Compound  Space group  Method  Second-order elastic constant C44 [GPa]  Second-order elastic constant C55 [GPa]  Second-order elastic constant C66 [GPa]
Co3Ni5  Cmmm  r2SCAN  137  174  144